Calculated properties

We ran r²SCAN+rVV10 on Ta₃Al₂C(100) on AgTaF₆(001) (remark: this method failed a lab check: work of separation) and found that its work of separation is 1.56 J m-2.
When monoclinic BaZn₂(PO₄)₂ (P2₁/c) is calculated with r²SCAN shifted to the HSE06 gap, the static refractive index n(0) is 1.60, the optical permittivity ε_opt is 2.58, the refractive index at 589 nm is 1.62, the optical birefringence (λ → ∞) is 0.007, the optical birefringence at 589 nm is 0.008 and the V-number is 70.
When monoclinic HgBi₂O₄ (C2/m) is calculated with r2SCAN meta-GGA (remark: doubtful), the electron effective mass is 1.05 m_e.
We ran DFT (PBEsol) on a (10-10) film of LaRuZn (about 12 Å thick (on the ordered crystal's own axes), with Pr for the outermost La) (remark: doubtful) and found that its density of states within about 0.2 eV of the Fermi energy is 1.069 states/eV per atom and its largest on-site spin moment is 1.094 μ_B.
When MoGaB4 (P6/mmm) is calculated with DFT (PBEsol), the K0 is 143 GPa.
We ran r2SCAN meta-GGA on hexagonal Zr₅Rh₃ (P6₃/mcm) and found that its free-carrier plasma frequency is 2.8 eV, its square root of the mean-square Fermi velocity is 0.27 ×10⁶ m/s, its ω_log is 7.8 meV, its ħω̄_2 is 11 meV, its λ⟨ω²⟩ is 150 meV² and its phonon energy ħω where cumulative λ(ω) reaches λ/2 is 7.2 meV.
When glassy Si₀.₅B₀.₄₅Li₀.₀₅O₁.₇ is calculated with r²SCAN+rVV10 (remark: a learned potential made the glass; the cells have voids; this method failed its lab check; its conductivities tend to be low), the thermal conductivity (Allen-Feldman, 300 K) is 0.766 W/m-K and the thermal diffusivity a (T = 300 K) is 0.449 mm²/s.
We ran r2SCAN meta-GGA on monoclinic RbCuCl₃ (rubidium copper trichloride) (C2/c) and found that its electron effective mass for density of states calculations is 12 m_e, its conduction band effective density of states Nc at 300 K is 1e+21 cm⁻³, its energy separation to the next conduction band of the same spin is 0.00 eV, its effective mass (holes) is 18 m_e, its valence band DOS mass is 11 m_e and its effective density of states at the valence band edge at 300 K is 9.3e+20 cm⁻³.
When monoclinic Cu₂SnTe₂ (C2/c) is calculated with r²SCAN shifted to the HSE06 gap + SOC, the static refractive index n(0) is 4.82, the optical permittivity ε_opt is 23.2, the refractive index at 589 nm is 3.84, the optical birefringence (λ → ∞) is 2.024, the optical birefringence at 589 nm is 1.904 and the direct-transition absorption onset at α = 1 × 10⁴ cm⁻¹ is 0.53 eV.
We ran r2SCAN meta-GGA on orthorhombic Ba(ClO₃)₂ (barium chlorate) (Fdd2) and found that its elastic shear modulus is 13 GPa and its modulus of elasticity in tension is 35 GPa.
We ran PBEsol+DMFT on Si substituting for In in Sr3InCrO6 (R-3c) (1 in 4) (remark: not the ground state) and found that its largest screened d-shell local moment in the paramagnetic phase is 2.917 μ_B and its max. instantaneous d moment is 3.048 μ_B.
When monoclinic Cs₂LaPuS₄ (P2/m) is calculated with r²SCAN+rVV10, the total magnetic moment per atom is 0.62 μB per atom.
When Nb3Si2 (P4/mbm) (at 5 GPa) is calculated with DFT (PBEsol) (remark: doubtful: the average over energy may be far from the value at the Fermi level itself, and can even change the other way), the density of states within about 0.2 eV of the Fermi energy is 0.692 states/eV per atom.
When Ga2TeSeS (Cc) (at 300 K) is calculated with r²SCAN+rVV10, the lattice thermal conductivity (kL) is 4.4 W/m-K, the κL (isotopically pure) is 4.5 W/m-K, the lattice thermal conductivity κL for 100 nm grains is 2.5 W/m-K, the lattice thermal diffusivity αL is 3.0 mm²/s, the CV per unit volume is 1.47 MJ/(m³ K) and the specific-heat-weighted anharmonic phonon linewidth in percent of frequency is 0.97.
When the (10-2) surface of Cu2CoB2O6 (P21/c) (ending in O over O and Cu2CoBO2, from the bulk band edges) is calculated with r²SCAN+U, the surface ionization energy is 5.88 eV.
We ran r2SCAN meta-GGA on tetragonal MgZn₄STe₄ (I4̄) and found that its lowest zone-center optical phonon frequency (negative if imaginary) is 64.77 cm-1.
When tetragonal Ni₂Mo₂AgCu₃ (P4mm) is calculated with DFT-LDA (remark: doubtful: it includes the strain energy of another functional's geometry), the formation energy from the elements is 0.12 eV per atom.
When tetragonal La₂Ir₄Ge₃As (P4̄m2) is calculated with r2SCAN meta-GGA, the optical dielectric constant (real part, 633 nm) is 1.1 and the imaginary permittivity ε″ at 633 nm is 15.
When tetragonal Ag₂ZnSnS₄ (silver zinc tin sulfide) (I4̄) (temperature: 300) is calculated with Boltzmann equation in PBEsol, the PBEsol-BTE ⟨κ_lat⟩ at 300 K is 1.23 W/m-K, the lowest directional κL at 300 K from the PBEsol phonon Boltzmann transport equation is 1.15 W/m-K, the ratio of κph in the most conductive direction to that in the least conductive (300 K, Boltzmann equation, PBEsol) is 1.10, the phonon ⟨Γ/ω⟩ at 300 K (PBEsol, BTE) is 2.75 % and the interband tunnelling share of κ_lat at 300 K (Boltzmann equation, PBEsol functional) is 7.49 %.
We ran r²SCAN+rVV10 on cubic Ce₃IrI₃ (I4₁32) and found that its V/N is 34.2 Å³/atom.
When tetragonal Sc₂PtAu (P4/mmm) is calculated with r2SCAN meta-GGA, the V/N is 18.5 Å³/atom.
When orthorhombic Na₂CdCl₄ (Pbam) is calculated with r2SCAN meta-GGA, the rms vibrational amplitude of Cl in the a direction at 298 K is 0.136 Å, the rms vibrational amplitude of Cl in the b direction at 298 K is 0.146 Å and the √⟨u_c²⟩ of Cl at 298 K is 0.136 Å.
We ran r2SCAN meta-GGA on monoclinic Zr₈Fe₂Pd (C2/m) and found that its Zr–Fe nearest-neighbor distance is 2.32 Å and its Zr–Pd nearest-neighbor distance is 2.82 Å.
We ran DFT (PBEsol) on orthorhombic YCu₃Zn₂ (Cmmm) and found that its formation energy from the elements is -0.28 eV per atom.